[DFT (r2SCAN)] orthorhombic Pb₈Mg₂TeS₅Se₄ (Amm2): unit cell volume = 1093 Å³, number of atoms in the cell = 40
[DFT (PBEsol)] hexagonal TaCr₆Ge₆ (P6/mmm): unit-cell volume (Z = 1) = 173.3 Å³, volume per atom = 13.33 Å³
[DFT (r2SCAN)] monoclinic InAlF₄ (C2/c): volume of the conventional unit cell = 321.8 Å³, number of formula units Z = 4
[MACE-MPA-0 (machine-learned potential)] hexagonal Ti₆Si₂C (P6̄2m): unit cell volume (9 atoms) = 126.6 Å³
[DFT (r2SCAN)] tetragonal SrLaTi₂O₆ (P4/mmm): unit-cell volume (Z = 1) = 121.2 Å³
[PET-MAD-S 1.6 (machine-learned potential)] hexagonal LaCO₃F (P6̄2m): cell volume = 224.2 Å³, number of formula units Z = 3
[PET-OMAD-S (machine-learned potential)] monoclinic AuIn₂Sn₂ (C2/m): volume of the conventional unit cell (10 atoms) = 239.1 Å³
[r²SCAN+rVV10] Ba2ZrTiS6 (P21/c): volume of the conventional unit cell = 469.6 Å³, number of atoms in the cell = 20
[DFT (r2SCAN)] Er2Pd6Be (Fm-3m): volume of the unit cell = 577.1 Å³, number of atoms in the cell = 36
[PBE+U] monoclinic CsVSe₂O₆ (Cc): volume of the unit cell (Z = 4) = 756.4 Å³
[r²SCAN+U] T′-type La₃Ni₂O₆: conventional cell volume = 304.7 Å³, number of atoms in the cell = 22
[DFT (PBEsol)] DyNbO4 (C2/c): unit cell volume (24 atoms) = 291.2 Å³